First-principles data

[r2SCAN] SrRhCuSi2 (I-4m2): wavelength (dip in reflectance) = 470 nm, reflectance (dip in reflectance) = 32 %
[r2SCAN+rVV10] ordered Mg0.6Hg0.4Se (Imm2), (100) face: surface energy = 0.49 J/m2
[r2SCAN+rVV10 with HSE06 band edges] ordered Mg0.5Hg0.5Se (P3m1), Mg_{Hg} defect, in the growth that favours it most: formation energy with Fermi level in mid gap = -0.07 eV
[r2SCAN] BaLaTe2 (R-3m), +2% biaxial strain in the (0001) plane: lowest optical phonon at the zone centre (negative if imaginary) = 81.80 cm⁻¹
[HSE06] SrZn2 (Imma), on the lattice of SrAl2: density of states within about 0.4 eV of the Fermi level = 0.550 states/eV per atom
[PBEsol] NaScAg2Cl6 (R3), +1.5% biaxial strain in the (0001) plane, other dimensions held: static dielectric constant = 11.1
[r2SCAN shifted to the HSE06 gap] NdGdCu2O2S2 (P4mm) (remark: 4f levels left out): onset of direct absorption at 1 per μm = 2.86 eV, calculated onset above band gap = 0.06 eV, onset of direct absorption at 10 per μm = 3.49 eV, direct absorption at 589 nm = 0.00 per μm, efficiency of an ideal solar cell 0.5 μm thick by direct absorption = 6.0 %
[r2SCAN] MgMn3C (P4mm): largest spin moment within a sphere = 3.26 μB
[HSE06] BN (F-43m), V_{N}–V_{B} pair: transition level above valence band (-1/-2) = 2.90 eV, transition level below conduction band (-1/-2) = 2.89 eV
[r2SCAN] ordered Ba0.25Sr0.5Ca0.25 (Fm-3m): bulk modulus = 12 GPa
[r2SCAN] FeNi2PdN (P4/mmm): volume = 11.0 Å³/atom
[PBEsol + SOC] TaSi2 (I4/mmm): plasma energy = 5.6 eV, root mean square Fermi speed = 0.79 ×10⁶ m/s, states of both spins at Fermi level = 0.27 per eV per atom, electron phonon coupling lambda = 0.29, transport electron phonon coupling = 0.30, phonon energy below which half of the transport coupling lies = 31 meV; vs measured: TaSi2 (P6222): plasma energy 2.7 eV (optical)